Computed values

With GGA-PBEsol, we obtain for rhombohedral Hg₄CdS₃Se₂ (R3m, no. 160) (constrained to the Pb₄CdS₃Se₂ lattice) a density of states N(E) averaged over approximately E_F ± 0.2 eV of 0.046 states/eV per atom.
With HSE03+SOC, we obtain for tetragonal MgSc₂Ir (P4/mmm, no. 123) (constrained to the MgSc₂Ni lattice) a density of states N(E) averaged over approximately E_F ± 0.2 eV of 0.537 states/eV per atom.